Simulation summary

r2SCAN+rVV10 run on Ta₀.₈Al₀.₁₂Nb₀.₀₈Ox glass (remark: a learned potential made the glass; this method failed its lab check; its conductivities tend to be low) finished: κ_AF(600 K) = 0.795 W/m·K
r²SCAN run on ordered Nb₃W₀.₅Mo₀.₅ in #38 finished: E_form = 0.0 eV per atom